Simulation summary

| formula | system | method | remark | vertical level above valence band (charge -1 to -2) [eV] | vertical level below conduction band (charge -1 to -2) [eV] | vertical level above valence band (charge -3 to -2) [eV] | vertical level below conduction band (charge -3 to -2) [eV] | vertical level above valence band (charge -4 to -3) [eV] | vertical level below conduction band (charge -4 to -3) [eV] |
|---|---|---|---|---|---|---|---|---|---|
| amorphous O0.7143Ta0.2857 | In substitutional on Ta (InTa), site-averaged | HSE06 | this method missed its lab check; a learned potential made the glass | 3.32 | 1.57 | 2.93 | 1.97 | 2.68 | 2.21 |